First-principles data

Within r2SCAN meta-GGA, Fe₃Pt₇ intermetallic (C2/m, #12) is found to have a Fe 3d projected DOS at the Fermi level (states/eV per Fe atom) of 0.47 and a Pt 5d projected DOS at the Fermi level (states/eV per Pt atom) of 0.44.
hexagonal BeO (10-10) covered by tetragonal BaNb₄O₆ (001) was studied in r2SCAN+rVV10 with HSE06 band edges (remark: this method failed a lab check: a barrier's change between two metals on one substrate), where its Schottky barrier height for electrons equals 5.51 eV and its Schottky barrier height for holes equals 4.08 eV.
Cd₄Sb₂Te (I4/mmm, #139) was studied in WC, where its E_f equals 0.38 eV atom⁻¹.
Within r2SCAN+rVV10, a-Al₀.₇₄Si₀.₂₆OxNy (N/(N+O) = 0.43) (remark: a learned potential made the glass; this method failed its lab check; its conductivities tend to be low) is found to have an AF thermal conductivity at 100 K of 0.531 W/mK, an AF thermal conductivity at 150 K of 0.847 W/mK, an AF thermal conductivity at 200 K of 1.09 W/mK, an AF thermal conductivity at 250 K of 1.26 W/mK, an AF thermal conductivity at 400 K of 1.56 W/mK and an AF thermal conductivity at 500 K of 1.66 W/mK.
SO₃ (P2₁/c, #14) was studied in r2SCAN+rVV10, where its percent a-axis strain at 1% volumetric strain equals 0.36, its percent change in lattice parameter b per 1% change in volume equals 0.15 and its Δc/c0 in percent at a ΔV/V0 of 1% equals 0.49.
Within r2SCAN meta-GGA, TaNiGa intermetallic (F-43m, #216) is found to have a dω/dP of the highest-frequency phonon of 2.5 cm-1/GPa, a mode Grüneisen parameter γ of the highest optical phonon of 1.65, a min. Grüneisen γ (modes ≥ 50 cm-1) of 1.65 and a B of 183 GPa.
AgAuCu₄ intermetallic (C2/m, #12) ([010] axis strained uniaxially by -0.5%) was studied in r2SCAN meta-GGA, where its cell volume per atom equals 13.5 Å^3/atom.
a Hf₂Cu contact to CdS (0001) was studied in r2SCAN meta-GGA, where its interfacial energy per unit area (γ_int) equals -0.78 J m-2.
BaCaMg2In2 (P-3m1) was studied in r2SCAN meta-GGA, where its average Bader charge of Ba equals 1.22 e, its average Bader charge of Ca equals 1.29 e, its average Bader charge of Mg equals 1.13 e and its average Bader charge of In equals -2.38 e.
MgSb₂ (magnesium antimonide) (Cmce, #64) was studied in SevenNet-l3i5 (machine-learned potential), where its bulk modulus B0 equals 41 GPa.
Ba₃Pb₂Cl₁₀ (barium lead chloride) (R-3m, #166) was studied in r2SCAN+rVV10, where its cell volume per atom equals 30.6 Å^3/atom.
PtTi4Al5 (P4/m) was studied in r2SCAN meta-GGA, where its E_f equals -0.53 eV atom⁻¹.
Within r2SCAN meta-GGA, Ba₂IrPdZn₆ intermetallic (Fm-3m, #225) is found to have a shortest Ir–Zn bond length of 2.43 Å, a shortest Pd–Zn bond length of 2.45 Å and a shortest Ba–Zn bond length of 3.45 Å.
Cs₂Cu₃TiF₁₂ (cesium copper titanium fluoride) (P2₁/c, #14) was studied in r2SCAN meta-GGA, where its elastic stiffness constant C46 equals -4.0 GPa.
Ac₂(CN₂)S₂ (C2/m, #12) was studied in r2SCAN meta-GGA, where its Ac a-axis RMS displacement at 298 K equals 0.083 Å, its b-axis RMS displacement of Ac at 298 K equals 0.086 Å, its Ac c-axis RMS displacement at 298 K equals 0.089 Å, its C a-axis RMS displacement at 298 K equals 0.082 Å, its b-axis RMS displacement of C at 298 K equals 0.099 Å and its C c-axis RMS displacement at 298 K equals 0.092 Å.
Within r2SCAN meta-GGA, MgCoRhSi (magnesium cobalt rhodium silicide) (F-43m, #216) is found to have a DOS at the Fermi level of 0.26 per eV per atom.
Within r2SCAN+U, NiNb₂O₆ (nickel niobium oxide) (P321, #150) is found to have a calculated lowest direct bandgap of 3.03 eV. Experiment gives NiNb2O6 (columbite-type orthorhombic, Pbcn) a band gap of 2.2 eV.
Within r2SCAN meta-GGA, Sr₂Zn₂Ga intermetallic (C2/c, #15) is found to have a CIELAB lightness of 82, a color coordinate a* of 1, a b* (CIELAB color) of 7 and a metric chroma C*ab of 7.
Within HSE06+SOC, an Al₀.₈₁₂₅Ga₀.₁₈₇₅As₀.₈₇₅P₀.₁₂₅/Al₀.₉₃₇₅In₀.₀₆₂₅As heterostructure, strained to GaAs (001) is found to have a conduction band offset Ec(In₀.₀₆₂₅Al₀.₉₃₇₅As) − Ec(Al₀.₈₁₂₅Ga₀.₁₈₇₅As₀.₈₇₅P₀.₁₂₅) of -0.035 eV, a valence band offset Ev(Al₀.₈₁₂₅Ga₀.₁₈₇₅As₀.₈₇₅P₀.₁₂₅) − Ev(In₀.₀₆₂₅Al₀.₉₃₇₅As) of -0.010 eV, a calculated band gap of Al₀.₈₁₂₅Ga₀.₁₈₇₅As₀.₈₇₅P₀.₁₂₅ of 1.968 eV and a calculated band gap of Al0.9375In0.0625As of 1.923 eV.
CsKRb₂Mg₄P₄ (I4mm, #107) was studied in vdW-DF2, where its cell volume per atom equals 28.4 Å^3/atom.
Within r2SCAN+rVV10, LaHP₂O₇·3H₂O (Aea2, #41) is found to have a number of electrons in occupied 3p states per P atom of 1.1, a P 3p-band center vs. VBM (occupied states) of -5.10 eV, a number of electrons in occupied 2p states per O atom of 5.0 and an O 2p-band center vs. VBM (occupied states) of -2.83 eV.
CsAlP₂TeS₆ (C2, #5) was studied in r2SCAN+rVV10, where its E_hull equals 53 meV per atom, its cohesive energy equals 3.65 eV atom⁻¹, its mass density equals 2.96 g/cm^3 and its formation enthalpy with spin-orbit coupling equals -0.689 eV atom⁻¹.
Ba2BiRhO6 (Fm-3m) was studied in r2SCAN meta-GGA, where its reflectivity (450 nm) equals 38 %, its reflectivity (550 nm) equals 38 %, its reflectivity (633 nm) equals 36 % and its reflectivity (650 nm) equals 35 %.
Within r2SCAN+rVV10, the cubic Ca (111)/tetragonal NbP (001) interface is found to have a shortest interatomic distance across the interface of 3.10 Å.
Within r2SCAN meta-GGA, Zr6NiAl2 (P-62m) is found to have an interband contribution to ε2 at 3 eV of 15 and an interband contribution to ε2 at 5 eV of 8.8.
Within r2SCAN meta-GGA, the point defect Ta_{Zr} (8-fold site) in Zr₄MnRh₃ intermetallic (P4/mmm, #123) (1 out of 16) is found to have a cell parameter a of 3.268 Å, a length of lattice vector c of 12.83 Å, an average distance from the dopant site to its 8 nearest neighbors of 2.738 Å and a per-atom volume change ΔV/V0 of -0.590 %.
Within r2SCAN meta-GGA, the (110) surface of Ni2ZrAl (Fm-3m) (ending in Ni2ZrAl over Ni2ZrAl) is found to have a surface energy of 1.76 J m-2.
Within r2SCAN+rVV10, C₁₂H₁₀AgN₅O₃ (P-1, #2) is found to have a mean Bader basin volume V_Bader of Ag of 21.4 Å3, a mean Bader basin volume V_Bader of C of 10.1 Å3, a mean Bader basin volume V_Bader of O of 16.0 Å3, a mean Bader basin volume V_Bader of N of 10.4 Å3 and a mean Bader basin volume V_Bader of H of 5.6 Å3.
Within r2SCAN meta-GGA, Mg₃Ni₇As₄ (magnesium nickel arsenide) (C2/m, #12) is found to have an elastic stiffness constant C44 of 43.6 GPa, an elastic stiffness constant C55 of 44.4 GPa, an elastic stiffness constant C66 of 43.5 GPa, an elastic stiffness constant C15 of -4.2 GPa, an elastic stiffness constant C25 of -10.9 GPa and an elastic stiffness constant C35 of 8.3 GPa.
Within r2SCAN meta-GGA, Rb₂SrCuCl₅ (rubidium strontium copper chloride) (Cmc2₁, #36) is found to have a r2SCAN gap without SOC of 2.62 eV.
Within r2SCAN meta-GGA, Sr₂Pt₄AgGa₃ intermetallic (P-4m2, #115) is found to have a CIELAB lightness of 80, a color coordinate a* of 0.00, a b* (CIELAB color) of 7 and a metric chroma C*ab of 7.
La₁₄ScAl intermetallic (P4/mmm, #123) was studied in r2SCAN meta-GGA, where its average Bader charge of La equals 0.10 e, its average Bader charge of Sc equals 0.16 e and its average Bader charge of Al equals -1.53 e.